First-principles data

Within PBEsol, Ag2FeInO4 in C2/m is found to have a unit cell volume (Z = 2) of 213.6 Å³.